- HfIr2Zn (Fm-3m): rVV10 cell volume V (Z = 4) 258.8 Å³
- Ca2Pt4Zn5 (Fmmm): r²SCAN unit-cell volume (44 atoms) 807.4 Å³
- lanthanum hexaboride (Pm-3m): r²SCAN cell volume V 71.82 Å³, number of formula units Z 1, volume per atom 10.26 Å³
- Ag2CdSnTe3Se (Cm): r²SCAN volume of the conventional unit cell 518.2 Å³, number of formula units Z 2, volume per atom 32.39 Å³
- ordered Ga0.75Al0.25As (P3m1): PET-OMAD-S (machine-learned potential) unit cell volume (8 atoms) 182.2 Å³
- Ge2As2Se3S2 (P-3m1): optB86b-vdW unit-cell volume 195.4 Å³, number of formula units Z 1
- C9H12LiNO3 (P-1): r2SCAN+rVV10 cell volume V (Z = 2) 445.1 Å³
- PdMn (P-3m1): PBEsol (remark: doubtful) cell volume V 49.92 Å³, number of atoms in the cell 4
- IrNiSn4 (P4/mmm): SevenNet-0 (machine-learned potential) unit-cell volume (6 atoms) 129.6 Å³
- AuPdNiGa (Pmmm): r²SCAN cell volume V 56.71 Å³, number of formula units Z 1, volume per atom 14.18 Å³
- Nb4Zn3 (P6/mmm): PET-OMAD-S (machine-learned potential) unit cell volume (7 atoms) 110.1 Å³
- Ba3Ga2 (P6_3/m): r²SCAN cell volume V (Z = 2) 396.7 Å³